Computed values

With DFT (r2SCAN), we obtain for LaIrPtSi2 in No. 129 a lattice parameter a of 4.221 Å, a c-axis lattice parameter of 10.03 Å, a mass density of 10.83 g/cm3 and a mean nearest-neighbor separation of 2.603 Å.
Calculations on the point defect N_{O} in bismuth copper selenium oxide in No. 129 (growth conditions most conducive to defect formation) with r2SCAN with HSE06 band edges yield a formation energy for EF in the middle of the band gap of 1.87 eV.
Calculations on beta-MgPd3(111) in No. 221 (MgPd3 termination above MgPd3) with DFT (r2SCAN) yield a displacement of surface magnesium atoms away from the middle of the slab of -0.03 Å and a displacement of surface palladium atoms away from the middle of the slab of -0.03 Å.
Calculations on HfTa(PO4)3 in No. 161 with DFT (r2SCAN) yield a heat of formation of -2.87 eV atom⁻¹.
Calculations on Li3MnNp3Se8 in R-3m with DFT (r2SCAN) yield a Mn-site μ_spin magnitude (incl. SOC) of 4.17 μ_B, a Np-site μ_spin magnitude (incl. SOC) of 3.32 μ_B and a net spin magnetisation including spin-orbit coupling of 14.64 μB per formula unit.
With DFT (r2SCAN), we obtain for BaZr2F10 in No. 15 a magnitude of CQ(Zr) of 21.1 MHz and a frequency of the uppermost Zr NQR line of 5.84 MHz.
Calculations on Ag2In2S3Se in No. 5 with DFT-PBEsol yield a lowest q = 0 optical phonon frequency ν_opt (minus sign if imaginary) of 27.60 cm^-1.
With DFT (r2SCAN), we obtain for Na4Al3Si3O12Br in No. 218 a shear modulus of elasticity of 30.5 GPa, a Young's modulus of 78.2 GPa, a Poisson's ratio of 0.28, a mass density of 2.47 g/cm3, a bulk modulus of 59.5 GPa and a universal anisotropy index A^U of 0.17.
With DFT (r2SCAN), we obtain for Lu3Au3Sb4 in No. 220 a C11 of 146 GPa, a C12 of 62.1 GPa and a C44 of 40.9 GPa.
Calculations on Ti2MoPd in No. 123 with DFT (r2SCAN) yield a heat of formation of -0.43 eV atom⁻¹.
Calculations on Ge5Si3 in No. 160 (uniaxial strain ε = +1.2% along [11-20]) with HSEsol yield a lowest q = 0 optical phonon frequency ν_opt (minus sign if imaginary) of 62.34 cm^-1.
With r2SCAN with HSE06 band edges, we obtain for Ta on Ca's site in CaTa2O(P4O13)(P2O7) in C2/m (remark: further charges may be stable) a ZPL position for hole capture by a center of charge +2 of 3.32 eV, a reorganisation energy λ for hole capture by a centre of charge +2 of 0.94 eV, a mean phonon energy ħω for hole capture at q = +2 of 114 meV, a lower-bound estimate of the Huang–Rhys parameter S for hole trapping in charge state +2 of 8.2, a classical barrier ΔEb for non-radiative hole capture in the +2 charge state of 1.51 eV and a vertical emission energy for radiative hole capture by the +2 state of 2.38 eV.
Calculations on Mg3VBr8 in R-3m with r2SCAN+U+rVV10 yield a total magnetic moment per atom of 0.00 Bohr magnetons per atom.
Calculations on NiAsTe4 in P2/m with r2SCAN+rVV10 yield an interband imaginary permittivity ε″ at 0.5 eV of 52, an interband imaginary permittivity ε″ at 0.75 eV of 47, an interband imaginary permittivity ε″ at 1 eV of 36, an interband imaginary permittivity ε″ at 1.25 eV of 33, an interband imaginary permittivity ε″ at 1.5 eV of 26 and an interband imaginary permittivity ε″ at 2 eV of 18.
With DFT (r2SCAN), we obtain for Sr2Ir3AuGe4 in No. 115 a L* (CIELAB colour) of 78, a CIE a* of 1, a color parameter b* of 9 and a chroma C* of 9.
With DFT (r2SCAN), we obtain for Pt3Bi2Sb in Cmcm an interband imaginary permittivity ε″ at 3 eV of 10 and an interband imaginary permittivity ε″ at 5 eV of 7.7.
With r2SCAN+rVV10, we obtain for ZnMnIn4S8 in No. 8 a largest sphere-integrated spin magnetisation of 4.33 μ_B.
With DFT (r2SCAN), we obtain for Ti2RhIr5 in No. 55 a free-carrier plasma energy without interband screening of 5.49 eV, a minimum unscreened plasma energy over polarizations of 5.30 eV, a total solar absorptance of an opaque surface of 36 %, a daylight transmittance of a 10 nm film of 9 %, a width of the hyperbolic region of 0.00 eV and an average interband ε₂ between 800 and 2500 nm of 35.
With DFT (r2SCAN), we obtain for Cd2SnSiP4 in No. 82 a mass density of 4.411 g/cm3, a mean nearest-neighbor separation of 2.370 Å, a lattice parameter a of 5.810 Å, a c-axis lattice parameter of 11.05 Å and a ⟨d⟩ from the Cd site to its 4 NNs of 2.575 Å.
Calculations on Y2Ir3PtAl4 in P-4m2 with DFT (r2SCAN) yield an aluminum 3p occupation number per atom of 2.1 and an occupied Al 3p band center relative to the Fermi level of -3.69 eV.
Calculations on the InGaN (37.5% In)/AlGaN (56.25% Al) heterojunction on Mg0.125Zn0.875O(0001) with HSE06+SOC (remark: this method failed a lab check: barrier for holes) yield a valence-band offset (In0.375Ga0.625N minus Al0.5625Ga0.4375N) of 0.560 eV.
Calculations on P-6m2 WC(10-11) on P63/mmc MoS2(0001) with r2SCAN+rVV10 (remark: this method failed a lab check: work of separation) yield a work of separation W_sep of 1.56 J/m^2.
With r2SCAN+rVV10, we obtain for Y6Sb3As2Se in No. 12 a shear modulus of elasticity of 49.0 GPa, a Young's modulus of 121 GPa, a Poisson's ratio of 0.23, a mass density of 5.82 g/cm3, a bulk modulus of 74.4 GPa and a universal anisotropy index A^U of 0.76.
Calculations on LuV2O6 in P-1 with hybrid DFT (HSE06) yield a largest sphere-integrated V moment magnitude of 0.72 μ_B.
Calculations on the Ti3B4(001)/ZrMo2O8(001) interface with r2SCAN+rVV10 yield a shortest distance across the interface of 1.88 Å and an interface dipole potential of -1.45 eV.
With DFT (r2SCAN), we obtain for luzonite-type InGa3P4 in P-43m an E_above_hull of 25 meV atom⁻¹, a cohesive energy (E_coh) of 3.52 eV atom⁻¹ and a mass density of 4.31 g/cm3.
Calculations on the TiSi(110)/polar orthorhombic ZrO2(110) interface with r2SCAN+rVV10 yield a shortest distance across the interface of 1.88 Å and an interface dipole potential of 1.26 eV.
With r2SCAN+rVV10, we obtain for the Cu3TaSe4(100)/Ba2OTe(001) interface a shortest distance across the interface of 2.48 Å.
With PET-MAD-S 1.6+D3(BJ) (machine-learned potential), we obtain for Ga4AlAs5 in R3m a lowest q = 0 optical phonon frequency ν_opt (minus sign if imaginary) of 44.04 cm^-1, a directionally averaged lattice thermal conductivity κL at 300 K of 31.77 W/mK, a lattice thermal conductivity κ⊥ (normal to c) at 300 K of 35.71 W/mK and an average lattice thermal conductivity of the isotopically pure crystal at 300 K of 32.30 W/mK.
Calculations on MoSiP3O11 in No. 167 (evaluated at temperature T = 600 K) with r2SCAN+U yield a 3rd-order/2nd-order force ratio in percent for thermal displacements with classical statistics of 19, a four-phonon share of heat-carrying phonon scattering in per cent of 29 and an off-diagonal contribution to lattice thermal conductivity in percent of 35.
Calculations on LiAmCl4 in I41/a with hybrid DFT (HSE06) yield a calculated minimum vertical gap between the valence and conduction bands of 2.94 eV.
With r2SCAN+D3(BJ)-ATM, we obtain for the point defect Te_{S} in stannite CZSiS (1 of 16 replaced) (remark: doubtful: it includes the strain energy of another functional's geometry) an energy of substitution of 1.57 eV.